GGA-PBE predicts that Tm2CdS4 (Fd-3m) has a cell volume (56 atoms) of 1397 Å³.

r2SCAN+rVV10 gives V2B3 (Cmcm) a unit-cell volume (20 atoms) of 163.9 Å³ and a volume per atom of 8.196 Å³.

HSE06 gives cubic AuCs4Cl3 (No. 221) a unit cell volume of 362.7 Å³ and a number of atoms in the cell of 8.

r²SCAN predicts that LaPdP (I41md) has a unit cell volume (Z = 4) of 255.4 Å³ and a volume per atom of 21.28 Å³.

r2SCAN+D3(BJ)-ATM predicts that V4C3 (R-3m) has a unit cell volume (hexagonal axes, Z = 3) of 202.4 Å³.

r²SCAN predicts that bcc As has a volume of the conventional unit cell (2 atoms) of 37.58 Å³.

PET-OMat-S (machine-learned potential) predicts that cubic Mg8Si3Ge (No. 221) has a cell volume V of 259.2 Å³ and a number of atoms in the cell of 12.

r²SCAN predicts that Na2ZnGe3 (Cm) has a unit cell volume (Z = 2) of 240.2 Å³.

r2SCAN+U gives rhombohedral Ni2O3 (No. 167) a conventional cell volume (hexagonal axes, 30 atoms) of 273.3 Å³ and a volume per atom of 9.110 Å³.

r²SCAN predicts that orthorhombic NiW2Ti (No. 25) has a unit cell volume (Z = 9) of 532.1 Å³.

PET-OMAD-S (machine-learned potential) predicts that tetragonal AlIn3As4 (No. 115) has a unit cell volume of 214.4 Å³ and a number of formula units Z of 1.

SevenNet-0 (machine-learned potential) predicts that tetragonal ZnCu5Mg4 (No. 123) has a cell volume V of 150.2 Å³ and a number of atoms in the cell of 10.

LDA gives perovskite MgKF3 a volume of the unit cell of 59.64 Å³, a number of formula units Z of 1 and a volume per atom of 11.93 Å³.

r2SCAN+U gives Ca2UMoO6 (R3) a volume of the conventional unit cell (hexagonal axes) of 413.4 Å³ and a number of formula units Z of 3.

GGA-PBEsol predicts that Ti3ZrSi4 (Pmmm) has a unit cell volume of 119.8 Å³ and a number of atoms in the cell of 8.

MACE-MPA-0 (machine-learned potential) predicts that rock-salt SnS (Fm-3m) has a cell volume V of 201.1 Å³ and a number of formula units Z of 4.

GGA-PBEsol gives Hf3Ni4 (I4/mmm) a volume of the unit cell of 206.9 Å³ and a number of formula units Z of 2.

r²SCAN gives rhombohedral MoNbLu2C4 (No. 166) a volume of the unit cell (hexagonal axes, Z = 3) of 292.3 Å³ and a volume per atom of 12.18 Å³.

HSE06 predicts that rhombohedral Fe2Sb3 (No. 167) (remark: doubtful) has a unit cell volume (hexagonal axes) of 666.0 Å³, a number of atoms in the cell of 30 and a volume per atom of 22.20 Å³.

HISS gives cubic Ru2MnAs (No. 225) a cell volume V (Z = 4) of 212.5 Å³ and a volume per atom of 13.28 Å³.

rev-vdW-DF2 gives trigonal GeBi2Sb2Te7 (No. 164) a cell volume V (Z = 1) of 389.4 Å³.

PET-OMAD-S+D3(BJ) (machine-learned potential) gives orthorhombic GeS2 (No. 72) (remark: doubtful: it relaxed to a cell whose proportions differ from the given one's by over 8%) a cell volume of 280.0 Å³ and a number of formula units Z of 4.

GGA-PBE gives Nb3V2Ga4Sn2 (Pmmn) a cell volume V of 394.2 Å³, a number of atoms in the cell of 22 and a volume per atom of 17.92 Å³.

PET-OMat-S (machine-learned potential) gives cubic AlPdIrZr (No. 216) a unit cell volume (16 atoms) of 263.5 Å³.

GGA-PBE predicts that tetragonal NiPtCo6Fe6 (No. 99) has a unit cell volume of 165.1 Å³ and a number of formula units Z of 1.

vdW-DF-cx predicts that rhombohedral Ge9C (No. 160) has a cell volume V (hexagonal axes, 30 atoms) of 640.0 Å³ and a volume per atom of 21.33 Å³.

r²SCAN predicts that cubic Ta8CN7 (No. 225) has a unit cell volume of 685.4 Å³ and a number of atoms in the cell of 64.

vdW-DF2 gives tetragonal MoCs2F5 (No. 123) (remark: not the ground state) a unit cell volume of 194.1 Å³ and a number of formula units Z of 1.

optB88-vdW predicts that rhombohedral K3B6O10Br (No. 160) has a unit-cell volume (hexagonal axes) of 786.6 Å³ and a number of atoms in the cell of 60.

LDA gives rhombohedral MgCaSe2 (No. 160) a volume of the conventional unit cell (hexagonal axes) of 265.1 Å³ and a number of atoms in the cell of 12.

GGA-PBEsol gives rhombohedral CaCAs2 (No. 166) a conventional cell volume (hexagonal axes) of 352.4 Å³, a number of formula units Z of 3 and a volume per atom of 29.37 Å³.

MACE-MPA-0 (machine-learned potential) gives rhombohedral TiMnO3 (No. 161) a cell volume (hexagonal axes) of 343.6 Å³ and a number of formula units Z of 6.